Computed values

[DFT-r2SCAN] RuRaF6 (R-3m): Ru–F nearest-neighbor distance = 1.92 Å, Ra–F nearest-neighbor distance = 2.86 Å
[DFT-r2SCAN] Co7Zn (Fm-3m): NN Co–Co separation = 2.51 Å, Co–Zn nearest-neighbor distance = 2.51 Å
[DFT-r2SCAN] Rb2MoO6Se (Pnma): Se–O nearest-neighbor distance = 1.65 Å, Mo–O nearest-neighbor distance = 1.74 Å, Rb–O nearest-neighbor distance = 2.90 Å
[r2SCAN+U] NpMnRbBr6 (P-31c): Mn–Br nearest-neighbor distance = 2.72 Å, Np–Br nearest-neighbor distance = 2.92 Å, Rb–Br nearest-neighbor distance = 3.45 Å
[DFT-r2SCAN] RuMgGe4 (I4/mcm): NN Ge–Ge separation = 2.56 Å, Ru–Ge nearest-neighbor distance = 2.63 Å, Mg–Ru nearest-neighbor distance = 2.64 Å
[r2SCAN+U] Ce3CCl5 (C2/c): Ce–C nearest-neighbor distance = 2.31 Å, Ce–Cl nearest-neighbor distance = 2.81 Å
[r2SCAN+rVV10] NpPbNaBr6 (P-31c): Np–Br nearest-neighbor distance = 2.89 Å, Na–Br nearest-neighbor distance = 2.98 Å, Pb–Br nearest-neighbor distance = 3.02 Å
[DFT-r2SCAN] BaBiTaO6 (P-31c): Ta–O nearest-neighbor distance = 2.00 Å, Bi–O nearest-neighbor distance = 2.11 Å, Ba–O nearest-neighbor distance = 2.74 Å